Simulation summary

1. orthorhombic CsCeCdSe3 (No. 63): SCAN Ce spin moment 0.99 μB